Mg2CrV3O8 (R-3)
functional: r²SCAN+U
basal-plane hole effective mass: 10 m0
m_h* (∥ c): 4.4 m0

Li6Po2Se (I4/mmm)
functional: DFT-r2SCAN
basal-plane hole effective mass: 0.53 m0
m_h* (∥ c): 1.1 m0

SrNbO2N (strontium niobium oxynitride) (P4_2/mcm)
functional: DFT-r2SCAN
basal-plane hole effective mass: 0.29 m0
m_h* (∥ c): 4.8 m0

C2H6OS (P2_1/c)
functional: r²SCAN+rVV10
effective mass of holes at 15° to the bc-plane normal: 11 m0
hole effective mass along b: 36 m0
m_h* (15° from c): 45 m0